DFT results

With r2SCAN meta-GGA, we obtain for a random alloy of V0.5Nb1.5B3 [Cmcm] a ΔH$_{mix}$ of 34.8 meV atom⁻¹, a mixing enthalpy interaction parameter of 0.465 eV per shared site, a density ρ of 6.77 g/cm^3 and a (V − V$_{Vegard}$)/V$_{Vegard}$ of 0.9 %.